Simulation summary

H3CdSBr3 [P1] | MACE-MPA-0+D3(BJ) (machine-learned potential) | unit cell volume: 189.6 Å³ | number of formula units Z: 1 | volume per atom: 23.70 Å³
CaFe2Co2B4 [P-4] | DFT (r2SCAN) | unit cell volume (Z = 2): 184.7 Å³
Sr3Ni4In4 [I-43m] | DFT (r2SCAN) | unit cell volume (22 atoms): 495.9 Å³
AgInTe2 (silver indium telluride) [P-4m2] | DFT (PBEsol) | unit cell volume (Z = 1): 132.0 Å³
CdO [Pm-3n] | r2SCANh | unit cell volume: 241.7 Å³ | number of formula units Z: 6
MgO2 [Cmcm] | DFT (PBEsol) | unit cell volume: 122.0 Å³ | number of formula units Z: 4
Ta3P4 [Immm] | PET-OMat-S (machine-learned potential) | unit cell volume (14 atoms): 218.0 Å³ | volume per atom: 15.57 Å³
Pb2ZnReO6 [I4/m] | DFT (PBEsol) | unit cell volume: 249.8 Å³ | number of atoms in the cell: 20 | volume per atom: 12.49 Å³
LiCa4B3N6 [Im-3m] | hybrid DFT (HSE06) | unit cell volume (28 atoms): 357.8 Å³
MgAg2F12 [P-4m2] | rev-vdW-DF2 | unit cell volume (15 atoms): 224.2 Å³
Dy2O3 [P-3m1] | DFT (r2SCAN) | unit cell volume (5 atoms): 67.20 Å³ | volume per atom: 13.44 Å³
Ru3Te2 [R32] | SCAN | unit cell volume (hexagonal axes): 286.3 Å³ | number of atoms in the cell: 15
BaSi2 [P6/mmm] | DFT (PBEsol) | unit cell volume: 72.52 Å³ | number of formula units Z: 1
KAc2O2N [P-3m1] | PBE0 | unit cell volume: 122.5 Å³ | number of formula units Z: 1
Zr2HfN3 [P-3m1] | WC | unit cell volume (Z = 1): 70.61 Å³
WC-type NbN [P-6m2] | DFT (LDA) | unit cell volume (Z = 1): 20.76 Å³
WSn [P6/mmm] | PET-OMat-S (machine-learned potential) | unit cell volume (Z = 3): 130.0 Å³
AgCu2InBi2 [P-4m2] | r2SCAN-L | unit cell volume: 136.4 Å³ | number of formula units Z: 1
Na2ZnGeSeS3 [Cm] | DFT (r2SCAN) | unit cell volume (16 atoms): 354.1 Å³
Mn5CuSb3 [P4/nmm] | DFT (r2SCAN) | unit cell volume: 333.9 Å³ | number of atoms in the cell: 18
CaLu2O4 [Pnma] | r2SCAN0 | unit cell volume: 366.2 Å³ | number of atoms in the cell: 28
fcc indium | DFT (LDA) | unit cell volume (4 atoms): 97.71 Å³ | volume per atom: 24.43 Å³
U2In3Sn3 [Pmmm] | DFT (r2SCAN) | unit cell volume: 202.1 Å³ | number of formula units Z: 1
Cd5HgSe6 [P-3m1] | DFT (PBEsol) | unit cell volume (12 atoms): 268.3 Å³
Cu3Zn(OH)6Cl2 [P-3m1] | r2SCAN+U+rVV10 | unit cell volume: 191.7 Å³ | number of formula units Z: 1
Hg3SiS2F6 [P-3m1] | HSE06+D3 | unit cell volume: 201.2 Å³ | number of formula units Z: 1
TiMoSi2 [Pmn2_1] | DFT (r2SCAN) | unit cell volume: 115.2 Å³ | number of formula units Z: 2
La2RhNiB2N2 [P-4m2] | hybrid DFT (HSE06) | unit cell volume: 106.6 Å³ | number of atoms in the cell: 8
half-Heusler MgCuBi | DFT (r2SCAN) | unit cell volume (12 atoms): 257.3 Å³ | volume per atom: 21.44 Å³
CuCoTiSe4 [Imma] | DFT (PBEsol) | unit cell volume (28 atoms): 521.6 Å³ | volume per atom: 18.63 Å³
Ag4PdF7 [P1] | DFT (r2SCAN) | unit cell volume: 171.8 Å³ | number of atoms in the cell: 12 | volume per atom: 14.32 Å³
Al3SbTe3 [Pna2_1] | r2SCAN+rVV10 | unit cell volume (28 atoms): 876.4 Å³ | volume per atom: 31.30 Å³